Computed values

ScZr₂InN (space group P4/mmm, #123)
functional: DFT-r2SCAN
energy above the convex hull: 63 meV per atom
cohesive energy: 5.59 eV/atom
total DOS at the Fermi energy: 0.59 per eV per atom
unrenormalized Sommerfeld coefficient γ0: 6.90 mJ/(mol K²)
calculated density: 6.55 g/cm^3

ZrNi₂In₅ (space group I4/mmm, #139)
functional: DFT-r2SCAN
energy above the convex hull: 73 meV per atom
cohesive energy: 3.61 eV/atom
total DOS at the Fermi energy: 0.39 per eV per atom
unrenormalized Sommerfeld coefficient γ0: 7.28 mJ/(mol K²)
calculated density: 8.69 g/cm^3